First-principles data

[optB88-vdW] rock-salt RbH (Fm-3m): unit-cell volume = 211.8 Å³, number of atoms in the cell = 8
[vdW-DF2] niobium gallium carbide MAX phase: volume of the unit cell (Z = 2) = 123.9 Å³
[DFT (LDA)] cubic perovskite cesium calcium fluoride (Pm-3m, no. 221): volume of the conventional unit cell = 85.87 Å³, number of atoms in the cell = 5
[PET-OMat-S+D3(BJ) (machine-learned potential)] B7N5P2 (I-4m2, no. 119): unit cell volume = 203.2 Å³, number of atoms in the cell = 28, volume per atom = 7.257 Å³
[DFT (LDA)] Ta3MoC4 (Pmmm, no. 47): unit cell volume = 85.15 Å³, number of atoms in the cell = 8
[DFT (PBE)] ScGaAl2O6 (P-3m1): cell volume V = 102.6 Å³, number of atoms in the cell = 10
[DFT (LDA)] VO2 (Fm-3m): cell volume V = 100.7 Å³, number of atoms in the cell = 12
[rVV10] Ca2HFCl2 (P-4m2, no. 115): unit cell volume (6 atoms) = 102.0 Å³
[DFT (r2SCAN)] chalcopyrite copper indium telluride: unit-cell volume (16 atoms) = 487.2 Å³
[PET-OMat-S+D3(BJ) (machine-learned potential)] Y4Sb2Se3 (P-43m, no. 215): unit cell volume = 316.3 Å³, number of formula units Z = 1
[DFT (r2SCAN)] LiReO4 (lithium perrhenate) (P4_2/mnm, no. 136): unit cell volume (Z = 4) = 621.8 Å³
[DFT (PBE)] cubic strontium chloride: volume of the unit cell (12 atoms) = 354.6 Å³
[r²SCAN+rVV10] K4PbCl6 (R-3c, no. 167): unit cell volume (hexagonal axes) = 1971 Å³, number of formula units Z = 6
[r²SCAN+U] PbMnF6 (R-3m, no. 166): volume of the conventional unit cell (hexagonal axes) = 571.0 Å³, number of atoms in the cell = 24
[hybrid DFT (HSE06)] TaCo (P2_1/m, no. 11): unit cell volume = 55.84 Å³, number of atoms in the cell = 4
[EAM (force field)] Ag3Al (Pmmn): unit cell volume (Z = 2) = 136.5 Å³
[r²SCAN+U] MnZrO3 (R3c): cell volume V (hexagonal axes) = 366.6 Å³, number of formula units Z = 6
[r²SCAN+rVV10] Cu5InSe4 (P63/mmc): volume of the unit cell = 388.8 Å³, number of atoms in the cell = 20
[WC] MgZnCdSe2Te (Cm, no. 8): unit cell volume = 677.0 Å³, number of atoms in the cell = 24
[PBE+D3(BJ)] lithium formate monohydrate (LiCH3O3): unit cell volume (Z = 4) = 306.1 Å³, volume per atom = 9.567 Å³
[PET-MAD-S 1.6 (machine-learned potential)] SrCuIn3 (I4mm, no. 107): unit cell volume = 247.7 Å³, number of formula units Z = 2, volume per atom = 24.77 Å³
[DFT (r2SCAN)] Li2Mg6Cu (P-62m): unit-cell volume = 178.8 Å³, number of formula units Z = 1
[DFT (PBEsol)] Ag10Cu3Au (Pm, no. 6): unit-cell volume = 218.6 Å³, number of formula units Z = 1
[DFT (r2SCAN)] Nb2Pd (I4/mcm, no. 140): cell volume V = 209.3 Å³, number of atoms in the cell = 12